First-principles data

Formula, Space group, Method, Result
Al3As2Ga2P3, "Cm, No. 8", GFN1-xTB (tight binding), unit cell volume 439.6 Å³; number of formula units Z 2
Mo2TaV5, "I4/mmm, No. 139", r2SCAN, conventional cell volume 232.0 Å³; number of formula units Z 2; volume per atom 14.50 Å³
Cu2InAlSe4, I-42m, PET-OMat-S (machine-learned potential), unit cell volume 378.6 Å³; number of formula units Z 2
NaY2US6, R3, r2SCAN+rVV10, unit-cell volume (hexagonal axes) 753.6 Å³; number of formula units Z 3
Cu3O4, "P4/m, No. 83", r2SCAN, unit cell volume 87.29 Å³; number of atoms in the cell 7
PbTe2, "I4/mcm, No. 140", AM05, cell volume V (Z = 4) 388.8 Å³
Ca2O6TaTi, "P4/mmm, No. 123", MACE-MPA-0 (machine-learned potential), cell volume V 124.8 Å³; number of atoms in the cell 10; volume per atom 12.48 Å³
CdHgSTe, "P3m1, No. 156", PBEsol, unit cell volume (4 atoms) 117.7 Å³
MgRh2Ta, "P4/mmm, No. 123", optPBE-vdW, unit cell volume 63.72 Å³; number of formula units Z 1
MoCr7, R-3m, PBEsol, "volume of the conventional unit cell (hexagonal axes, Z = 6) 562.6 Å³"
AuPd2Pt, "P4/mmm, No. 123", EAM (force field), cell volume 61.16 Å³; number of atoms in the cell 4; volume per atom 15.29 Å³
GeMg3O, "Pm-3m, No. 221", SOGGA, volume of the unit cell 74.05 Å³; number of atoms in the cell 5
InSbSe2, P4/mmm, PBEsol+D3(BJ), volume of the unit cell 97.18 Å³; number of formula units Z 1; volume per atom 24.29 Å³
rock-salt InN, "Fm-3m, No. 225", rSCAN, cell volume V 100.5 Å³; number of atoms in the cell 8
Mo4Ta3W2, "P-3m1, No. 164", r2SCAN+rVV10, cell volume (9 atoms) 145.8 Å³; volume per atom 16.20 Å³
AsB2P, "P-4m2, No. 115", WC, cell volume V 50.20 Å³; number of atoms in the cell 4